Simulation summary

crystal & symmetry & method & result \\
\hline
Al6PSb5 & P3m1 & PET-MAD-S 1.6 (machine-learned potential) & conventional cell volume 335.4 Å³; number of formula units Z 1; volume per atom 27.95 Å³ \\
orthorhombic TlNbO$_4$ & Cmmm & MACE-MPA-0 (machine-learned potential) & conventional cell volume 166.7 Å³; number of formula units Z 2 \\
cubic HfNiIrSn & F$\bar{4}$3m & r2SCAN meta-GGA & conventional cell volume 260.8 Å³; number of atoms in the cell 16 \\
Li2Se & Pnma & r2SCAN meta-GGA & conventional cell volume 200.9 Å³; number of atoms in the cell 12 \\
orthorhombic TaNiVS$_4$ & Imma & r2SCAN meta-GGA & conventional cell volume (Z = 4) 483.8 Å³ \\
monoclinic Sc$_6$Hf$_4$C$_8$Sb & P2/m & r2SCAN meta-GGA & conventional cell volume (19 atoms) 290.5 Å³ \\
monoclinic Ga$_4$Zr$_3$O$_{12}$ & C2/m & HSE06 hybrid DFT & conventional cell volume (Z = 2) 463.2 Å³ \\
tetragonal SiS2 & I-42d & SevenNet-0 (machine-learned potential) & conventional cell volume (Z = 4) 278.6 Å³ \\
monoclinic Zr$_5$TaRu$_8$Al$_2$ & P2/m & DFT (PBEsol) & conventional cell volume (16 atoms) 253.6 Å³ \\
tetragonal BaRhIrSi$_2$ & I$\bar{4}$m2 & r2SCAN meta-GGA & conventional cell volume 206.0 Å³; number of formula units Z 2 \\
tetragonal La$_2$NiAs$_2$ & I4/mmm & HSE12 & conventional cell volume (10 atoms) 269.1 Å³ \\
cubic TiMnIrSn & F$\bar{4}$3m & MACE-MPA-0 (machine-learned potential) & conventional cell volume (16 atoms) 249.8 Å³ \\
rock-salt hafnium nitride & - & DFT (PBE) & conventional cell volume (8 atoms) 93.22 Å³ \\
hexagonal Pd$_2$BiTe & P$\bar{6}$m2 & r2SCAN meta-GGA & conventional cell volume 88.83 Å³; number of atoms in the cell 4 \\
FeVSi2O6 & C2/c & r2SCAN+U & conventional cell volume (Z = 4) 428.0 Å³ \\
hexagonal Co$_2$CuSnGe & P$\bar{6}$m2 & r2SCAN+rVV10 & conventional cell volume (5 atoms) 71.25 Å³ \\